Calculated properties

We ran r2SCAN+rVV10 on hexagonal manganese telluride and found that its crystal density is 6.31 g/cc, its formation energy ΔE_cp relative to the most competing phases is 12 meV per atom and its cohesive energy (E_coh) is 3.54 eV atom⁻¹. In the lab, MnTe (P63/mmc) shows a density of 6 g/cm³ (hexagonal, 298 K) and a cohesive energy of 585 kJ/mol (heats of formation).

When amorphous Ta47Bi19Hf18Ti16 oxide is calculated with r2SCAN+rVV10 (remark: a learned potential made the glass), the ε_∞ is 4.66 and the ε(0) is 27.6.

When tetragonal yttrium orthovanadate [I41/amd, no. 141] (strained +3% in shear between [001] and [100]) is calculated with HSE, the lowest zone-center optical phonon frequency (negative if imaginary) is 104.8 cm⁻¹.

When MnFeNi6 [P4/mmm] (at 2 GPa) is calculated with GGA-PBEsol, the average DOS within approximately ±0.4 eV of the Fermi level is 0.924 states/eV per atom, the spin polarization ratio near the Fermi energy is -15.01 % and the maximum atom-resolved spin moment is 3.155 μB.

When orthorhombic AgBaCeS2Se [Cmcm, no. 63] is calculated with r2SCAN+rVV10, the V_zz(Ag) is 3.75 ×10²¹ V/m², the η_Q(Ag) is 0.89, the V_zz(Ba) is -3.17 ×10²¹ V/m², the η_Q(Ba) is 0.63, the magnitude of the Ba quadrupole coupling constant is 18.1 MHz and the highest nuclear quadrupole resonance frequency of barium is 9.63 MHz.

We ran r2SCAN+rVV10 on monoclinic Bi2Te6TiTl3 [C2/m, no. 12] and found that its Curie–Weiss θ is 30 K.

We ran r²SCAN on Cu2AuAl [P4/mmm] and found that its worst-axis ρ_0λ is 7.93 ×10⁻¹⁶ Ω m².

When monoclinic CrSbSe4 [C2/m, no. 12] is calculated with r2SCAN+rVV10, the √⟨u²⟩ per Cartesian component for Cr at 298 K is 0.090 Å, the √⟨u²⟩ per Cartesian component for Sb at 298 K is 0.096 Å and the √⟨u²⟩ per Cartesian component for Se at 298 K is 0.097 Å.

When trigonal Br6NaRbTa [P-31c, no. 163] is calculated with r2SCAN+rVV10, the formation energy is -1.4 eV atom⁻¹.

We ran r²SCAN on Ir3Sb on ZrO2 (remark: a learned potential made the glass; this method failed a lab check: effective work function on HfO₂) and found that its effective gate work function φ_m,eff is 4.769 eV.

We ran r2SCAN + SOC on electrons in BaPdO3 [P63mc] and found that its S (900 K, doping 1e+18 cm⁻³) is -853 μV K⁻¹, its S (900 K, doping 1e+19 cm⁻³) is -655 μV K⁻¹, its S (900 K, doping 1e+20 cm⁻³) is -457 μV K⁻¹ and its S (900 K, doping 1e+21 cm⁻³) is -260 μV K⁻¹.

When Ru(0001) grown on GaTe(20-1) is calculated with r2SCAN+rVV10, the shortest film–substrate distance is 2.53 Å and the interface dipole (ID) is 0.88 eV.

We ran r²SCAN on a monoclinic Ba5Pd2(100) slab [C2/c, no. 15] and found that its E_ads(H) from r2SCAN is -0.77 eV, its E_ads(O) from r2SCAN is -2.79 eV and its difference in adsorption energies (H minus O) at the r²SCAN level is 2.02 eV.

We ran r2SCAN+rVV10 with HSE06 band edges on PbSe(111) on YOF(0001) and found that its ΔE_v (PbSe relative to YOF) is 3.53 eV.

We ran r2SCAN+U shifted to the HSE06 gap on K4U3PuO12 [Im-3m] and found that its long-wavelength refractive index is 2.05, its optical dielectric constant is 4.20, its refractive index at 589 nm is 2.11, its optical absorption edge at 1 μm⁻¹ (direct transitions only) is 3.49 eV, its theoretical absorption onset relative to the band gap is 1.29 eV and its optical absorption edge at 10 μm⁻¹ (direct transitions only) is 4.22 eV.

When Bi4GeTe6S [P-3m1] is calculated with r2SCAN+rVV10, the bulk elastic modulus is 32 GPa.